First-principles data

We ran r2SCAN meta-GGA on InBPAs [Pmm2] and found that its E_f is 0.04 eV atom⁻¹.

We ran r2SCAN meta-GGA on SnCaB2S6 [R-3] and found that its effective mass of conduction electrons within the a–b plane is 0.57 m_0 and its electron effective mass along c is 1.9 m_0.

When intermetallic Sc7In [Fm-3m] is calculated with HSE06 hybrid DFT, the calculated bandgap is 0.00 eV.

When holes in BaSr5S6 [C2/m] is calculated with HSE06 + SOC, the 300 K Seebeck coefficient when doped to 1e+18 carriers per cubic centimeter is 542 μV/K, the 300 K Seebeck coefficient when doped to 1e+19 carriers per cubic centimeter is 346 μV/K, the 300 K Seebeck coefficient when doped to 1e+20 carriers per cubic centimeter is 168 μV/K and the 300 K Seebeck coefficient when doped to 1e+21 carriers per cubic centimeter is 73 μV/K.

When ErNiP (erbium nickel phosphide) [P63/mmc] is calculated with r2SCAN meta-GGA, the imaginary part of the dielectric constant due to interband transitions at 0.5 eV is 23, the imaginary part of the dielectric constant due to interband transitions at 0.75 eV is 16, the imaginary part of the dielectric constant due to interband transitions at 1 eV is 17, the imaginary part of the dielectric constant due to interband transitions at 1.25 eV is 16, the imaginary part of the dielectric constant due to interband transitions at 1.5 eV is 13 and the imaginary part of the dielectric constant due to interband transitions at 2 eV is 14.

When Ga2Al3As5 [Imm2] is calculated with r2SCAN meta-GGA, the E_f is -0.56 eV atom⁻¹.

When Ga2Te2Se [Cc] is calculated with r²SCAN+rVV10, the electron effective mass m_e* at 4° from the (001) normal is 0.15 m_0, the effective mass of electrons along the crystallographic b axis is 0.21 m_0 and the effective mass m_n* for electrons 4° away from the a axis is 0.26 m_0.

When Th2CoSi2 (thorium cobalt silicide) [C2/m] is calculated with r2SCAN meta-GGA, the DOS at E_F with SOC is 0.74 per eV per atom.

When C8H28F6N2O4V2 [P-1] (at 2 GPa) is calculated with PET-OMat-S+D3(BJ) (machine-learned potential), the lowest zone-center optical phonon frequency (negative if imaginary) is 50.16 cm⁻¹.

We ran r2SCAN meta-GGA on SrLuSi4N7 [P63mc] and found that its Lu NQCC (absolute value) is 201 MHz and its highest nuclear quadrupole resonance frequency of lutetium is 43.1 MHz.

When AgMnI4 (silver manganese iodide) [C2] is calculated with PBEsol+DMFT (remark: not the ground state), the largest persistent d-electron local moment in the paramagnet is 4.486 μ_B and the maximum equal-time d-shell moment is 4.555 μ_B.

We ran r²SCAN+rVV10 on GaCrMoTe4 (gallium chromium molybdenum telluride) [P3] (remark: the magnetic order is undecided) and found that its magnetization M is 0.47 Bohr magnetons per atom.